DFT results

orthorhombic lanthanum dititanate [No. 36] / r2SCAN meta-GGA / C11 324 GPa / C12 95.9 GPa / C13 155 GPa / C22 218 GPa / C23 60.8 GPa / C33 192 GPa
Co2Ta3Hf [No. 42] / r2SCAN meta-GGA / C44 48.4 GPa / C55 53.8 GPa / C66 66.4 GPa
Pd2HoGe [No. 62] / r2SCAN meta-GGA / C44 41.3 GPa / C55 54.7 GPa / C66 54.6 GPa
Pt2GeSi [P21/m] / r2SCAN meta-GGA / C46 -2.0 GPa
Sn2IF3 [No. 63] / r2SCAN meta-GGA / C11 68.9 GPa / C12 11.0 GPa / C13 11.4 GPa / C22 18.8 GPa / C23 14.0 GPa / C33 32.9 GPa
Mg5SrBa6 [No. 71] / r2SCAN meta-GGA / C11 31.8 GPa / C12 11.6 GPa / C13 2.2 GPa / C22 18.5 GPa / C23 13.3 GPa / C33 28.8 GPa
Ca2O2F2 [No. 12] / r2SCAN meta-GGA / C11 125 GPa / C12 61.6 GPa / C13 53.5 GPa / C22 162 GPa / C23 83.6 GPa / C33 164 GPa
RhY4TeSe2 [No. 10] / r2SCAN+rVV10 / C44 52.4 GPa / C55 37.8 GPa / C66 40.3 GPa / C15 -11.2 GPa / C25 17.8 GPa / C35 -2.9 GPa
Nb2TaGa2S6 [No. 155] / r2SCAN+rVV10 / C11 163 GPa / C12 41.4 GPa / C13 7.0 GPa / C33 32.0 GPa / C44 12.6 GPa / C14 -0.1 GPa
Y3PtAl3Ge2 [P-62m] / r2SCAN meta-GGA / C11 141 GPa / C12 72.2 GPa / C13 64.9 GPa / C33 202 GPa / C44 93.4 GPa
Ru2Ge [Pnma] / r2SCAN meta-GGA / C11 341 GPa / C12 184 GPa / C13 177 GPa / C22 401 GPa / C23 211 GPa / C33 425 GPa
KAuI4O12 [No. 5] / r2SCAN meta-GGA / C11 50.4 GPa / C12 11.3 GPa / C13 7.8 GPa / C22 27.4 GPa / C23 16.1 GPa / C33 52.2 GPa
Ga3Pd2Y [No. 191] / r2SCAN meta-GGA / C11 194 GPa / C12 77.6 GPa / C13 83.5 GPa / C33 248 GPa / C44 59.5 GPa
C10H4I2O3 [P-1] / r2SCAN+rVV10 / C44 10.9 GPa / C55 11.5 GPa / C66 5.2 GPa / C14 2.2 GPa / C15 0.0 GPa / C16 0.2 GPa
In2SbP [No. 8] / r2SCAN+rVV10 / C46 7.1 GPa
NbZr3C4 [No. 65] / r2SCAN meta-GGA / C11 499 GPa / C12 114 GPa / C13 138 GPa / C22 533 GPa / C23 114 GPa / C33 497 GPa
Pb2C2O4Cl2 [No. 12] / r2SCAN meta-GGA / C44 17.6 GPa / C55 20.1 GPa / C66 15.2 GPa / C15 -0.2 GPa / C25 2.2 GPa / C35 1.0 GPa
Pd2CuSe4 [No. 227] / r2SCAN meta-GGA / C11 110 GPa / C12 74.3 GPa / C44 30.1 GPa
NiVCaP2 [No. 119] / r2SCAN meta-GGA / C11 182 GPa / C12 55.7 GPa / C13 51.4 GPa / C33 62.6 GPa / C44 27.6 GPa / C66 71.9 GPa
PtSiSb [No. 14] / r2SCAN meta-GGA / C44 69.4 GPa / C55 70.5 GPa / C66 93.8 GPa / C15 13.9 GPa / C25 -18.0 GPa / C35 -31.2 GPa
MnFe3V2(PO4)6 [P1] / r2SCAN+U / C44 56.9 GPa / C55 47.9 GPa / C66 46.2 GPa / C14 -7.6 GPa / C15 -20.8 GPa / C16 3.7 GPa
C10H8Br2N2Pb [No. 15] / r2SCAN+rVV10 / C46 0.8 GPa
C4H8Li2O8 [P-1] / r2SCAN+rVV10 / C45 0.2 GPa / C46 -2.1 GPa / C56 1.9 GPa
Fe8CoZn3O16 [No. 115] / r2SCAN+U and HSE06 / C11 297 GPa / C12 106 GPa / C13 150 GPa / C33 255 GPa / C44 94.5 GPa / C66 51.5 GPa